K3BiO3 (I-43m) by r2SCAN+rVV10 => formation energy -1.56 eV per atom
BaGaON (Pca21) by DFT-r2SCAN => field gradient Vzz (N) -4.04 ×10²¹ V/m², field gradient's asymmetry (N) 0.06, quadrupole coupling size (N) 2.00 MHz, highest NQR line (N) 1.53 MHz
CaYIrPd (F-43m, cubic) by DFT-r2SCAN => formation energy -0.71 eV per atom
MgH$_{4}$C$_{4}$O$_{6}$ (I222, orthorhombic) by r2SCAN+SOC => valence spin splitting 0.00 meV, conduction spin splitting 0.00 meV
TiVMoCo (F-43m, cubic) by DFT-r2SCAN => colour CIELAB (L*) 85, colour CIELAB (a*) 2, colour CIELAB (b*) 0.00, colour CIELAB (C*) 2
Ba$_{2}$ScAlTe$_{5}$ (Cmc2$_{1}$, orthorhombic), at 600 K by r2SCAN+rVV10 => median free path (heat carriers) 8.3 nm, median speed (heat carriers) 1.5 km/s, median lifetime (heat carriers) 5.2 ps
Ba$_{2}$Sn$_{3}$O$_{8}$ (C2/m, monoclinic), +1.5% biaxial strain in the (001) plane, other dimensions held by DFT-HSE06 (remark: without LO-TO splitting) => highest zone-center phonon frequency 613 cm⁻¹
RbNa$_{2}$ReO$_{4}$ (I-4, tetragonal) by SCAN+rVV10 => volume 16.2 Å³ per atom
Cd$_{2}$ZnSe$_{3}$ (Imm2, orthorhombic), antisite Se on the Cd sublattice by r2SCAN+rVV10 with HSE06 band edges => zero phonon line (electron capture at charge +1) 1.26 eV, relaxation energy (electron capture at charge +1) 0.47 eV, mean phonon energy (electron capture at charge +1) 19 meV, lower bound on the Huang Rhys factor (electron capture at charge +1) 24.9, classical barrier to nonradiative capture (electron capture at charge +1) 0.34 eV, emission peak if radiative (electron capture at charge +1) 0.79 eV
YSc2GaC (P4/mmm) by DFT-r2SCAN => reflectance (450 nm) 54 %, reflectance (550 nm) 51 %, reflectance (633 nm) 47 %, reflectance (650 nm) 46 %
W$_{5}$Si$_{3}$ (P4/nmm, tetragonal), dilute Cu impurity by DFT (LDA) => heat of solution of Cu 0.97 eV, heat of solution of Cu at saturation 0.97 eV, change of volume by one atom of Cu -0.8 Å³, excess of the heat at saturation over that from the element 0.00 eV
InAlTe$_{3}$ (R3m, rhombohedral), ultrathin sheet, 2 layers by r2SCAN+D3(BJ) => mean distance to the nearest neighbour 2.822 Å, height between the outermost atoms 16.85 Å, mean spacing of the layers 10.06 Å
AgPt$_{2}$Se$_{2}$S$_{2}$ (P2/m, monoclinic) by r2SCAN+rVV10 => density 8.44 g/cm³, energy above competing phases 3 meV/atom, cohesive energy 4.24 eV/atom
Mg2RhPt (P4/mmm) by DFT-r2SCAN => unscreened plasma energy of free electrons 5.90 eV, least unscreened plasma energy over polarisations 5.40 eV, lowest plasmon 15.71 eV, plasmonic quality −ε1/ε2 at 633 nm 0.71, sunlight absorbed by an opaque piece 31 %, daylight through a 10 nm film 29 %
Ta$_{3}$HfW$_{2}$ (P4/mmm, tetragonal) by HSE12 (remark: without LO-TO splitting) => highest zone-center phonon frequency 195 cm⁻¹
ordered BaTe$_{0.25}$Se$_{0.75}$ (Pmmm, orthorhombic) by r2SCAN+rVV10 => electron density of states mass 0.88 m_e, effective density of conduction states at 300 K 2.1e+19 per cm³, distance to the next conduction band 0.00 eV, hole mass 0.76 m_e, hole density of states mass 1.1 m_e, effective density of valence states at 300 K 3.1e+19 per cm³
silicon(001) with an Er$_{5}$Si$_{3}$ overlayer, with Ba segregated at the interface by DFT-r2SCAN => interface energy 0.46 J/m²
Sc$_{4}$Zr$_{2}$Sn$_{3}$N$_{3}$ (C2/c, monoclinic) by DFT-r2SCAN => volume 17.1 Å³ per atom
Ag$_{12}$In$_{3}$Sn (P4/mmm, tetragonal) by DFT-HSE06 => computed band gap 0.00 eV
Au$_{2}$InTe$_{3}$ (Cc, monoclinic) by r2SCAN+rVV10 => states at the Fermi level per eV per atom of its element (Au 5d) 0.26, states at the Fermi level per eV per atom of its element (In 5s) 0.017, states at the Fermi level per eV per atom of its element (In 5p) 0.067, states at the Fermi level per eV per atom of its element (Te 5s) 0.009, states at the Fermi level per eV per atom of its element (Te 5p) 0.50
CoMnCr$_{2}$O$_{6}$ (R3, rhombohedral) by r2SCAN+U => elastic constant (C11) 371 GPa, elastic constant (C12) 156 GPa, elastic constant (C13) 148 GPa, elastic constant (C33) 330 GPa, elastic constant (C44) 117 GPa, elastic constant (C14) -2.7 GPa
hexagonal Pd$_{2}$Ge by r2SCAN+rVV10 => density 10.63 g/cm³, energy above competing phases -69 meV/atom, cohesive energy 4.86 eV/atom, states at Fermi level 0.21 per eV per atom [lab value: density 10.69 g/cm³ (Fe2P type, X-ray density)]
Rb$_{3}$CrBr$_{6}$ (R-3c, rhombohedral) by r2SCAN+U+rVV10 => formation energy -1.60 eV per atom
Mg$_{2}$ZnCd$_{3}$Se$_{6}$ (P1, triclinic) by DFT-PBEsol (remark: doubtful) => mean electronic relative permittivity 6.338, long-wavelength refractive index (mean over directions) 2.518
Ga2AsSb (R3m) by DFT-PBEsol => formation energy -0.19 eV per atom
Ag$_{5}$SnSe$_{5}$ (C2/m, monoclinic) by DFT-r2SCAN => formation energy -0.15 eV per atom
Na3Nd2PmTe6 (C2/m) by r2SCAN+rVV10 => electron density of states mass 1.1 m_e, effective density of conduction states at 300 K 3e+19 per cm³, distance to the next conduction band 0.29 eV, hole mass 0.64 m_e, hole density of states mass 1.2 m_e, effective density of valence states at 300 K 3.2e+19 per cm³
amorphous Si$_{26.4}$B$_{8.3}$O$_{65.3}$ by r2SCAN+rVV10 (remark: a learned potential made the glass) => density 2.165 g/cm³, Young's modulus 59.355 GPa, mean coordination of the cations 3.765, mean bond length 1.573 Å, formation energy -2.867 eV/atom
ordered HfZrMo$_{0.75}$W$_{0.25}$Ir (P-43m, cubic) by DFT-PBEsol => volume 17.3 Å³ per atom
Sc$_{4}$Mg$_{5}$Pd$_{2}$ (P2/m, monoclinic) by DFT-r2SCAN => width of hyperbolic range 0.00 eV, mean interband ε2 from 800 to 2500 nm 42
B2 NdMg by DFT-r2SCAN => permittivity at 633 nm (ε1) -5.5, permittivity at 633 nm (ε2) 24
β-AlGaO$_{3}$/β-AlGa$_{0.5}$In$_{0.5}$O$_{3}$ interface on β-Ga$_{2}$O$_{3}$(010) by a dielectric-dependent hybrid+SOC => electron barrier from the first layer into the second -1.038 eV, computed first layer's gap 6.116 eV, computed second layer's gap 5.138 eV